Q: What does rev-vdW-DF2 give for germanium(II) oxide (GeO) (#186)?
A: The unit-cell volume is 129.9 Å³, the number of formula units Z is 4 and the volume per atom is 16.23 Å³.

Task: estimate the HSE03 result for MgCdPd3Si (#160).
Answer: unit-cell volume (hexagonal axes) 292.4 Å³, number of formula units Z 3 and volume per atom 16.24 Å³

Q: What does PET-MAD-S 1.6 (machine-learned potential) give for Pt3NiSi4 (#6)?
A: The unit-cell volume (Z = 1) is 114.7 Å³.

Q: What does GGA-PBE give for LiCuCl2 (#123)?
A: The unit-cell volume (4 atoms) is 68.17 Å³.

Q: What does r²SCAN give for ZrWIr6 (P4/mmm)?
A: The unit-cell volume (Z = 1) is 119.7 Å³.

Task: estimate the GGA-PBEsol result for CsNaPb2I6 (P4/mmm).
Answer: unit-cell volume 486.1 Å³ and number of formula units Z 1

Task: estimate the r²SCAN result for Sn2SbBr (#187).
Answer: unit-cell volume 128.3 Å³ and number of atoms in the cell 4

Q: What does vdW-DF3-opt2 give for BiSeI (Pnma)?
A: The unit-cell volume (12 atoms) is 390.5 Å³.